DFT results

Q: What does SCAN give for Pt3Al [P-6m2]?
A: The unit cell volume (Z = 1) is 58.24 Å³ and the volume per atom is 14.56 Å³.

Q: What does r2SCAN+U give for Mo<sub>2</sub>O<sub>12</sub>Y<sub>5</sub> [C2, monoclinic]?
A: The cell volume is 502.4 Å³ and the number of formula units Z is 2.

Q: What does MACE-MPA-0 (machine-learned potential) give for N<sub>3</sub>NbTa<sub>2</sub> [Ima2, orthorhombic]?
A: The cell volume V is 272.7 Å³ and the number of formula units Z is 4.

Q: What does PBEsol give for BiCoS<sub>2</sub> [C2/m, monoclinic]?
A: The unit cell volume (Z = 2) is 153.9 Å³.

Task: estimate the PBE result for Au<sub>4</sub>Cu<sub>2</sub>K [P4/mmm, tetragonal].
Answer: cell volume 148.7 Å³ and number of formula units Z 1

Task: estimate the r2SCAN result for C<sub>4</sub>Ti<sub>3</sub>W [P6<sub>3</sub>/mmc, hexagonal].
Answer: cell volume 161.9 Å³, number of formula units Z 2 and volume per atom 10.12 Å³

Q: What does PBEsol give for MoPd<sub>10</sub>V [C2/m, monoclinic]?
A: The unit cell volume is 345.4 Å³ and the number of formula units Z is 2.

Task: estimate the PBEsol result for Cl<sub>6</sub>Li<sub>2</sub>Sn [Fm-3m, cubic].
Answer: volume of the conventional unit cell (36 atoms) 898.3 Å³ and volume per atom 24.95 Å³